DFT (r2SCAN) predicts that Sc2(SeO3)3·3H2O (space group R3c) (remark: signs depend on the cell's orientation) has an optical-phonon contribution to the Pockels tensor element r33 of 3.54 pm/V, an optical-phonon contribution to the Pockels tensor element r13 of -0.78 pm/V, an optical-phonon contribution to the Pockels tensor element r51 of 0.07 pm/V and an optical-phonon contribution to the Pockels tensor element r22 of -0.01 pm/V.
DFT (r2SCAN) predicts that Ba2O8Si3 (space group P2_1, monoclinic) (remark: signs depend on the cell's orientation) has an optical-phonon contribution to the Pockels tensor element r22 of -0.15 pm/V, an optical-phonon contribution to the Pockels tensor element r63 of 0.13 pm/V, an optical-phonon contribution to the Pockels tensor element r43 of 0.09 pm/V, an optical-phonon contribution to the Pockels tensor element r41 of 0.10 pm/V, an optical-phonon contribution to the Pockels tensor element r12 of 0.05 pm/V and an optical-phonon contribution to the Pockels tensor element r61 of -0.02 pm/V.
DFT (r2SCAN) predicts that orthorhombic perovskite BiInO3 (space group Pna2_1, orthorhombic) (remark: signs depend on the cell's orientation) has an optical-phonon contribution to the Pockels tensor element r33 of 8.27 pm/V, an optical-phonon contribution to the Pockels tensor element r13 of 2.12 pm/V, an optical-phonon contribution to the Pockels tensor element r51 of 2.00 pm/V, an optical-phonon contribution to the Pockels tensor element r23 of 1.97 pm/V and an optical-phonon contribution to the Pockels tensor element r42 of -0.46 pm/V.
r2SCAN and r2SCAN+rVV10 predicts that GaS3Y (space group Ama2, orthorhombic) (remark: signs depend on the cell's orientation) has an optical-phonon contribution to the Pockels tensor element r33 of 1.95 pm/V, an optical-phonon contribution to the Pockels tensor element r23 of -2.00 pm/V, an optical-phonon contribution to the Pockels tensor element r13 of -0.09 pm/V, an optical-phonon contribution to the Pockels tensor element r51 of 0.16 pm/V and an optical-phonon contribution to the Pockels tensor element r42 of -0.47 pm/V.